DFT results

We ran HSE06 on Au3InSb2(110) in #139 (8.4 Å film) (remark: doubtful: it includes the strain energy of another functional's geometry) and found that its surface formation energy is 0.34 J/m2.